Calculated properties

Task: estimate the DFT (PBEsol) result for barium strontium tin fluoride (BaSrSn$_{2}$F$_{12}$) in R$\bar{3}$m, rhombohedral.
Answer: cell volume (hexagonal axes) 688.6 Å³ and number of formula units Z 3

Task: estimate the r2SCAN meta-GGA result for copper vanadium oxide (CuV$_{2}$O$_{4}$) in Fd$\bar{3}$m, cubic (remark: not the ground state).
Answer: cell volume 576.8 Å³ and number of formula units Z 8

Q: What does PET-OMAD-S (machine-learned potential) give for InAl2P2Sb in I-4m2?
A: The cell volume is 296.7 Å³ and the number of formula units Z is 2.

Q: What does rSCAN give for Hf2PdIn in P4/mmm?
A: The cell volume is 77.87 Å³, the number of atoms in the cell is 4 and the volume per atom is 19.47 Å³.

Task: estimate the r²SCAN+rVV10 result for Tl3PrY2Te6 in C2/m.
Answer: cell volume (Z = 2) 836.9 Å³

Q: What does MEAM (force field) give for Fe$_{7}$Co intermetallic in P$\bar{6}$m2, hexagonal?
A: The cell volume (Z = 1) is 93.42 Å³.

Q: What does r²SCAN+rVV10 give for W$_{2}$Ru$_{5}$Ni intermetallic in Amm2, orthorhombic?
A: The cell volume (Z = 2) is 217.1 Å³.

Q: What does r2SCAN meta-GGA give for NiCoAsO$_{6}$ in P$\bar{3}$1c, trigonal?
A: The cell volume (18 atoms) is 166.5 Å³.

Q: What does r2SCAN meta-GGA give for scandium gallium nitride (ScGaN$_{2}$) in P4/mmm, tetragonal?
A: The cell volume is 42.15 Å³ and the number of atoms in the cell is 4.

Task: estimate the SOGGA result for SrZn$_{2}$GeSi in Fmm2, orthorhombic.
Answer: cell volume 377.8 Å³ and number of atoms in the cell 20

Task: estimate the PET-MAD-S 1.6 (machine-learned potential) result for wurtzite ZnS in P63mc.
Answer: cell volume (4 atoms) 78.44 Å³

Task: estimate the r2SCAN meta-GGA result for LaYRh2In4 in Amm2.
Answer: cell volume 359.2 Å³ and number of atoms in the cell 16

Task: estimate the SevenNet-0 (machine-learned potential) result for stephanite (Ag$_{5}$SbS$_{4}$).
Answer: cell volume 907.5 Å³ and number of atoms in the cell 40

Q: What does DFT (PBEsol) give for indium scandium aluminum oxide (InScAl$_{2}$O$_{6}$) in P2$_{1}$/c, monoclinic?
A: The cell volume (20 atoms) is 216.0 Å³.

Q: What does PET-OMat-S (machine-learned potential) give for Si$_{3}$GeO$_{8}$ in P2$_{1}$2$_{1}$2, orthorhombic?
A: The cell volume is 367.7 Å³, the number of formula units Z is 2 and the volume per atom is 15.32 Å³.

Q: What does SevenNet-0 (machine-learned potential) give for lead hafnium oxide (Pb$_{4}$HfO$_{6}$) in R$\bar{3}$c, rhombohedral?
A: The cell volume (hexagonal axes, 66 atoms) is 1104 Å³.

Q: What does r2SCAN meta-GGA give for pyrochlore yttrium zirconate?
A: The cell volume is 1157 Å³, the number of atoms in the cell is 88 and the volume per atom is 13.15 Å³.

Q: What does r²SCAN+U give for barium iron oxide (BaFeO$_{2}$) in P4$_{2}$/mmc, tetragonal?
A: The cell volume is 127.3 Å³ and the number of formula units Z is 2.

Task: estimate the DFT (PBE) result for Sn$_{2}$SeTe in R$\bar{3}$m, rhombohedral.
Answer: cell volume (hexagonal axes) 368.3 Å³, number of formula units Z 3 and volume per atom 30.69 Å³

Task: estimate the r²SCAN+U result for lithium mercury manganese chloride (Li$_{2}$HgMnCl$_{6}$) in R3, rhombohedral.
Answer: cell volume (hexagonal axes) 640.2 Å³ and number of formula units Z 3

Task: estimate the PET-MAD-S 1.6 (machine-learned potential) result for BeSiAs$_{2}$ in R3m, rhombohedral.
Answer: cell volume (hexagonal axes, 12 atoms) 228.5 Å³

Q: What does r2SCAN meta-GGA give for Ag$_{2}$PdAl intermetallic in Pmma, orthorhombic?
A: The cell volume (48 atoms) is 758.9 Å³.

Q: What does DFT (PBEsol) give for Mo7ReSi16 in P4/mmm?
A: The cell volume (24 atoms) is 317.0 Å³.

Q: What does r²SCAN+rVV10 give for In5As3S3 in Cm?
A: The cell volume is 604.8 Å³, the number of formula units Z is 2 and the volume per atom is 27.49 Å³.

Task: estimate the DFT (PBEsol) result for VTiO4 in Cmmm.
Answer: cell volume (12 atoms) 120.4 Å³

Task: estimate the PBEsol+D3(BJ) result for cesium rubidium sulfide (Cs$_{3}$RbS$_{2}$) in P$\bar{4}$m2, tetragonal.
Answer: cell volume 236.5 Å³ and number of formula units Z 1

Q: What does DFT-LDA give for rocksalt indium mononitride in Fm$\bar{3}$m, cubic?
A: The cell volume is 99.28 Å³ and the number of atoms in the cell is 8.

Task: estimate the r2SCAN meta-GGA result for DyMnAl in Imma.
Answer: cell volume 238.2 Å³ and number of atoms in the cell 12

Task: estimate the DFT (PBE) result for rubidium platinum silicide (Rb$_{2}$PtSi$_{2}$) in P$\bar{3}$m1, trigonal.
Answer: cell volume (5 atoms) 209.4 Å³

Q: What does revPBE+D3(BJ) give for elemental selenium in P3$_{1}$21, trigonal?
A: The cell volume is 69.76 Å³ and the number of atoms in the cell is 3.

Q: What does r2SCAN meta-GGA give for thallium iron plutonium oxide (Tl$_{2}$FePuO$_{8}$) in P$\bar{1}$, triclinic?
A: The cell volume is 162.1 Å³, the number of formula units Z is 1 and the volume per atom is 13.51 Å³.

Task: estimate the r2SCAN meta-GGA result for CrN in I4/mmm.
Answer: cell volume 35.80 Å³, number of formula units Z 2 and volume per atom 8.950 Å³